{"formula": "Sc2WRuC3", "sg": "Cm", "case": "99Ru Mössbauer spectrum", "xc": "r2SCAN", "isomer shift against Ru metal (Ru) [mm/s]": -0.17, "quadrupole coupling (Ru) [mm/s]": -0.67, "field gradient Vzz (Ru) [×10²¹ V/m²]": -8.59, "field gradient's asymmetry (Ru)": 0.51}
{"formula": "arsenopyrite-type RhP2", "sg": "No. 14", "case": "substitutional O on the P site (O_P), Wyck. 4e, frac. coords [0.34, 0.62, 0.13]", "xc": "r²SCAN with HSE06 band edges", "remark": "further charges may be stable", "zero phonon line (hole capture at charge 0) [eV]": 0.53, "relaxation energy (hole capture at charge 0) [eV]": 0.10, "mean phonon energy (hole capture at charge 0) [meV]": 32, "lower bound on the Huang Rhys factor (hole capture at charge 0)": 3.2, "classical barrier to nonradiative capture (hole capture at charge 0) [eV]": 0.44, "emission peak if radiative (hole capture at charge 0) [eV]": 0.43}
{"formula": "Hf5Pd9P7", "sg": "Amm2", "xc": "r2SCAN", "shear modulus [GPa]": 54.1, "Young's modulus [GPa]": 146, "Poisson ratio": 0.35, "density [g/cm³]": 10.5, "hydrostatic bulk modulus [GPa]": 160, "universal anisotropy index": 0.32}
{"formula": "SrBiAs", "sg": "No. 63", "case": "(001) surface, 8.7 Å thick", "xc": "r2SCAN", "remark": "doubtful: the cells may differ in a second way, such as a distortion that only some of them made, so their differences needn't come from the stated change", "work function [eV]": 3.54}
{"formula": "CaZrAl4", "sg": "No. 216", "xc": "r2SCAN", "electrons per atom (filled shells, Zr 4d)": 3.2, "band centre from the Fermi level (filled shells, Zr 4d) [eV]": -1.41, "electrons per atom (filled shells, Al 3p)": 2.4, "band centre from the Fermi level (filled shells, Al 3p) [eV]": -3.09}
{"formula": "TiC(100)/cubic PbTiO3(100) stack", "xc": "r²SCAN+rVV10 with HSE06 band edges", "remark": "this method failed a lab check: a barrier's change between two metals on one substrate", "electron barrier [eV]": 0.626, "hole barrier [eV]": 2.08}
{"formula": "Pd2NbIn", "sg": "P4/mmm", "xc": "r2SCAN", "unscreened plasma energy of free electrons [eV]": 6.06, "least unscreened plasma energy over polarisations [eV]": 5.92, "lowest plasmon [eV]": 11.68, "plasmonic quality −ε1/ε2 at 633 nm": 0.35, "sunlight absorbed by an opaque piece [%]": 38, "daylight through a 10 nm film [%]": 31}
{"formula": "P42/n Hf3Ge(110) on F-43m SiC(110)", "xc": "r²SCAN+rVV10", "remark": "this method failed a lab check: work of separation", "work of separation [J/m²]": 4.10}
{"formula": "ordered KMgAs0.5Sb0.5", "sg": "No. 99", "xc": "PBEsol", "energy of formation [eV per atom]": -0.62}
{"formula": "Mn2Fe3Ge", "sg": "I41/amd", "xc": "r2SCAN", "field gradient Vzz (Mn) [×10²¹ V/m²]": -2.72, "field gradient's asymmetry (Mn)": 0.09, "quadrupole coupling size (Mn) [MHz]": 21.7, "highest NQR line (Mn) [MHz]": 6.50, "field gradient Vzz (Ge) [×10²¹ V/m²]": 0.58, "field gradient's asymmetry (Ge)": 0.00}
{"formula": "ZrCoGe", "sg": "No. 129", "xc": "r2SCAN", "net moment [μB per atom]": 0.29}
{"formula": "Ag2MgSn2Cl8", "sg": "C2", "xc": "r²SCAN+rVV10", "net moment [μB per atom]": 0.00}
{"formula": "Ta2V4O9", "sg": "No. 148", "xc": "r²SCAN+U", "density [g/cm³]": 7.17}
{"formula": "gammaII-Li2FeSiO4", "xc": "r²SCAN+U", "bulk modulus [GPa]": 88}
{"formula": "Gd2PtBr2", "sg": "R-3m", "xc": "r²SCAN+rVV10", "site moments (Gd) [μB]": 7.16}
{"formula": "Ti3Nb3Ge4", "sg": "No. 38", "xc": "r2SCAN", "shear modulus [GPa]": 95.5, "Young's modulus [GPa]": 240, "Poisson ratio": 0.26, "density [g/cm³]": 7.26, "hydrostatic bulk modulus [GPa]": 163, "universal anisotropy index": 0.12}
{"formula": "Nd10OSe14", "sg": "No. 142", "case": "geometry from r2SCAN plus rVV10 nonlocal correlation", "xc": "LAK", "remark": "4f levels left out", "calculated band gap [eV]": 1.92}
{"formula": "largely disordered Be3Ta in contact with amorphous HfO2, interfacial oxygen 4.5 nm⁻²", "xc": "r²SCAN with HSE06 band edges", "remark": "a learned potential made the glass; doubtful", "hole barrier [eV]": 4.37}
{"formula": "MnCO3", "sg": "P2/c", "case": "at 300 K", "xc": "r²SCAN+U", "cubic forces at classical thermal displacements percent of harmonic": 13, "four phonon percent of heat carrying phonons scattering": 22, "tunnelling percent of conductivity": 10}
{"formula": "ordered Mg0.5Zn0.5GeP2", "sg": "No. 82", "case": "(103) surface", "xc": "r2SCAN", "remark": "may be polar", "surface energy [J/m²]": 0.90}
{"formula": "RhTeCl", "sg": "C2/m", "xc": "r²SCAN+D3(BJ)", "volume [Å³ per atom]": 23.2}
{"formula": "MnAm(SeO3)2Cl", "sg": "No. 2", "xc": "r²SCAN+U", "sizes of spin moments (with spin-orbit coupling, Mn) [μB]": 4.24, "sizes of spin moments (with spin-orbit coupling, Am) [μB]": 5.30, "net spin moment (with spin-orbit coupling) [μB per formula unit]": 10.83}
{"formula": "Sc5Sb4S", "sg": "No. 166", "xc": "r²SCAN+rVV10", "mean surface energy of the equilibrium shape [J/m²]": 0.72, "flatness of the equilibrium shape": 1, "elongation of the equilibrium shape": 1.01, "sphericity of the equilibrium shape": 0.82, "formation energy of a 5 nm particle [eV per atom]": -1.141}
{"formula": "Cu3Ag", "sg": "No. 65", "xc": "PET-OMat-S (machine-learned potential)", "energy of formation [eV per atom]": 0.10}
{"formula": "Ca2PdAg", "sg": "No. 11", "xc": "r2SCAN", "electrons per atom (filled shells, Pd 4d)": 9.7, "band centre from the Fermi level (filled shells, Pd 4d) [eV]": -2.70, "electrons per atom (filled shells, Ag 4d)": 9.9, "band centre from the Fermi level (filled shells, Ag 4d) [eV]": -5.22}
{"formula": "GeSiAs2", "sg": "P2/m", "xc": "r2SCAN", "density [g/cm³]": 3.27, "energy above competing phases [meV/atom]": 24, "cohesive energy [eV/atom]": 3.63}
{"formula": "BaMgSbH", "sg": "P4/nmm", "xc": "GLLB-SC", "mean electron mass [electron masses]": 0.45}
{"formula": "Ca2FeSbO6", "sg": "No. 11", "xc": "r²SCAN+U", "distance to the next valence band of its spin [eV]": 0.00}
{"formula": "K2SbB3O8", "sg": "No. 14", "xc": "r2SCAN", "vibrational free energy (50 K) [meV/atom]": 97, "vibrational free energy (100 K) [meV/atom]": 96, "vibrational free energy (200 K) [meV/atom]": 88, "vibrational free energy (298 K) [meV/atom]": 74, "vibrational free energy (600 K) [meV/atom]": 1, "vibrational free energy (1000 K) [meV/atom]": -146}
{"formula": "CuZnF5", "sg": "No. 14", "xc": "r2SCAN", "elastic constant (C46) [GPa]": 14.1}
{"formula": "CaIn2O4", "sg": "No. 63", "xc": "r2SCAN", "bulk modulus [GPa]": 154}
{"formula": "Fe2CoAlC", "sg": "No. 123", "case": "at p = 6 GPa", "xc": "PBEsol+DMFT", "largest lasting moment of a d shell in the paramagnet [μB]": 0.589, "largest instantaneous moment of a d shell [μB]": 1.789, "mass enhancement of the quasiparticles": 1.807}